First-principles data

formula	symmetry	method	remark	directionally averaged hole effective mass (harmonic mean) [m₀]
Rb2InGaH4	Amm2, No. 38	PBEsol	doubtful	0.261